Calculations on electrons in GeS [P21/m] with HSE06 with spin–orbit coupling yield a maximum power factor divided by relaxation time at 900 K with a Seebeck coefficient magnitude of at least 100 μV/K of 15 ×10¹⁰ W/(m K² s). With r²SCAN+rVV10, we obtain for the (01-1) surface of C2H7GdO8S [P-1] (ending in H (out of HO) over H (out of GdC2H2O2), O, O, H, H, H, GdC2HO2 (out of GdC2H2O2), O (out of HO) and O) an ESS − EV (filled surface states) of 0.12 eV and a mean in-plane tensile surface stress of 0.3 N/m. With hybrid DFT (HSE06), we obtain for the monoclinic erbium oxyhydroxide(100) surface (top layer H, then 2 O, from the bulk band edges) (remark: 4f levels left out) an E_vac − E_VBM of 6.06 eV. Calculations on Ni4Sc3B4C3 [I4/mmm] with DFT (r2SCAN) yield a free-carrier plasma energy without interband screening of 2.77 eV, a smallest principal Drude plasma energy ħω_p of 2.35 eV, a lowest plasmon excitation energy of 13.03 eV, an αs (opaque sample) of 47 %, a luminous transmittance of a 10 nm thick film of 24 % and a width of the hyperbolic region of 0.00 eV. Calculations on amorphous Si66H34 at 2.218 g/cm³ with r²SCAN+rVV10 (remark: a learned potential made the glass) yield a harmonic specific heat at 100 K of 0.318 J/(g K), a harmonic specific heat at 150 K of 0.492 J/(g K), a harmonic specific heat at 200 K of 0.642 J/(g K), a harmonic specific heat at 250 K of 0.758 J/(g K), a harmonic specific heat at 300 K of 0.846 J/(g K) and a harmonic specific heat at 400 K of 0.963 J/(g K). Calculations on TlScSn2Cl8 [P-1] with r²SCAN+rVV10 yield a principal component of the electric field gradient at the tin site of -14.3 ×10²¹ V/m² and a Sn quadrupolar asymmetry parameter ηQ of 0.41. With r²SCAN+rVV10, we obtain for KCs2As [P6_3/mmc] (at 300 K) a lattice thermal conductivity (κl) along [100] of 0.54 W/(m K), a κL along b of 0.54 W/(m K) and a lattice thermal conductivity κl in the c direction of 0.58 W/(m K). In experiments on ZnGeN2 (Pna21), the band gap is 3.2 eV. With DFT-PBEsol, we obtain for orthorhombic ZnGeN2 [Pna21] a calculated band gap Eg of 1.78 eV. With r²SCAN+DMFT at 600 K with U = 6.1 eV and a fixed double counting, paramagnetic, we obtain for CuMnZr4 [I422] (u: 6.1, double counting: fixed, bands: r2scan, kelvin: 600) a DMFT gap in the paramagnetic phase of 0.0 eV, a max. long-lived local moment mz (DMFT, PM phase) of 1.49 μ_B and a highest DMFT-calculated instantaneous local moment along the quantization axis of 2.44 μ_B. With r²SCAN+rVV10, we obtain for Ba4GeBi4 [P4_2/nmc] an electronic density of states N(EF) with SO coupling of 0.18 per eV per atom. With DFT (r2SCAN), we obtain for Sr5BaAs3 [P1] a calculated band gap Eg of 0.22 eV. With DFT (r2SCAN), we obtain for Ca2CuO3 [Immm] (at 600 K) a lattice thermal conductivity (κl) along [100] of 4.2 W/(m K), a κL along b of 5.6 W/(m K) and a lattice thermal conductivity κl in the c direction of 4.7 W/(m K).